formula, space group, system, method, HSE06 interlayer binding energy without van der Waals correction [meV Å⁻²]
Nb₂AgS₄, No. 156, "scheme: MBD-FI, parts: layers", HSE06 without dispersion (on r2SCAN+rVV10's structures), -0.9